Calculated properties

Experiment gives CoSi (cubic, P213) a formation enthalpy of -100.5 kJ/mol. We ran RPA@PBEsol on CsCl-type CoSi (space group Pm-3m) (spins ferromagnetic) (remark: doubtful: it includes the strain energy of another functional's geometry) and found that its formation energy is -0.23 eV per atom. When Mn3Fe2Ge3 (space group P63/mcm) is calculated with r2SCAN, the mean phonon frequency (Mn) is 170 cm-1, the mean phonon frequency (Fe) is 203 cm-1 and the mean phonon frequency (Ge) is 185 cm-1.